{"compound": "LaNiIn4", "space_group": "Cmcm, #63", "system": "(112) surface", "method": "r2SCAN", "adsorption energy of the undissociated N2 molecule with the r²SCAN meta-GGA [eV]": -0.85}